1. ReMoO6 (P4/mmm): MACE-MPA-0 (machine-learned potential) (remark: doubtful: the cells may differ in a second way, such as a distortion that only some of them made, so their differences needn't come from the stated change) conventional cell volume (Z = 1) 111.7 Å³
2. Ba₃Pb₃V₄S₁₆ (C2/m, #12): PET-OMat-S (machine-learned potential) conventional cell volume 1422 Å³, number of formula units Z 2
3. MgFe2SiP (I4mm): r2SCAN+rVV10 conventional cell volume (10 atoms) 130.8 Å³, volume per atom 13.08 Å³
4. CuAu (C2/m, #12): GGA-PBE conventional cell volume 184.4 Å³, number of atoms in the cell 12
5. VO(SO4)·6H2O (P-1): r2SCAN+U+rVV10 conventional cell volume 432.0 Å³, number of formula units Z 2, volume per atom 8.640 Å³
6. hcp In (P63/mmc): GGA-PBEsol conventional cell volume (2 atoms) 51.39 Å³
7. Zn₂Cd₂SSe₂Te (Amm2, #38): Stillinger-Weber (force field) conventional cell volume 413.4 Å³, number of formula units Z 2, volume per atom 25.84 Å³
8. MgZnTl2F6 (Fm-3m): PET-MAD-S 1.6 (machine-learned potential) conventional cell volume 548.7 Å³, number of formula units Z 4, volume per atom 13.72 Å³
9. WC-type VN: PET-OMat-S (machine-learned potential) conventional cell volume 17.22 Å³, number of atoms in the cell 2
10. Ca₂BC₂N₂(CN) (R3m, #160): r2SCAN+rVV10 conventional cell volume (hexagonal axes) 442.0 Å³, number of formula units Z 3, volume per atom 16.37 Å³
11. MnCo₃ (P2/m, #10): MEAM (force field) conventional cell volume 44.75 Å³, number of atoms in the cell 4
12. V₂MnRu₂Ir (I4/mmm, #139): PET-OMat-S (machine-learned potential) (remark: not the ground state) conventional cell volume 333.5 Å³, number of formula units Z 4